Calculated properties

Crystal & Symmetry & Theory & Result \\
\hline
tetragonal Y2Ru3IrGe4 & P-4m2 & r²SCAN & unscreened plasma energy of free electrons 4.25 eV; least unscreened plasma energy over polarisations 3.61 eV; lowest plasmon 17.87 eV; sunlight absorbed by an opaque piece 50 %; daylight through a 10 nm film 28 %; width of hyperbolic range 0.00 eV \\
orthorhombic Sc3Pt & Pnma & r²SCAN & unscreened plasma energy of free electrons 1.89 eV; least unscreened plasma energy over polarisations 1.67 eV; lowest plasmon 12.71 eV; plasmonic quality −ε1/ε2 at 633 nm 0.08; sunlight absorbed by an opaque piece 48 %; daylight through a 10 nm film 29 % \\
monoclinic ZrCr5P3 & P21/m & r²SCAN & unscreened plasma energy of free electrons 1.46 eV; least unscreened plasma energy over polarisations 0.83 eV; lowest plasmon 21.15 eV; sunlight absorbed by an opaque piece 44 %; daylight through a 10 nm film 20 %; width of hyperbolic range 0.00 eV \\
orthorhombic SmNiGe2 & Cmcm & r²SCAN & unscreened plasma energy of free electrons 4.53 eV; least unscreened plasma energy over polarisations 3.52 eV; lowest plasmon 16.16 eV; sunlight absorbed by an opaque piece 45 %; daylight through a 10 nm film 28 %; width of hyperbolic range 0.00 eV \\